{"formula": "Fe6GaTe2", "sg": "Cmcm, #63", "xc": "r²SCAN", "unit-cell volume [Å³]": 622.8, "number of atoms in the cell": 36}
{"formula": "Ca4GeTe5", "sg": "I4, #79", "xc": "PBEsol", "unit-cell volume (20 atoms) [Å³]": 607.0}
{"formula": "zinc-blende CdTe", "sg": "F-43m", "xc": "bond-order (force field)", "volume of the unit cell (8 atoms) [Å³]": 272.7, "volume per atom [Å³]": 34.09}
{"formula": "niobium disulphide (NbS2)", "sg": "C2/m, #12", "xc": "r2SCAN+rVV10", "conventional cell volume (Z = 6) [Å³]": 351.4}